Simulation summary

Ti3O2 (space group R-3c, #167) was studied in r²SCAN, where its a-axis plasma energy equals 1.7 eV and its ωp (E ∥ c) equals 2.0 eV.
La3InO6 (space group Cmc21, #36) was studied in r²SCAN, where its εs equals 17.7.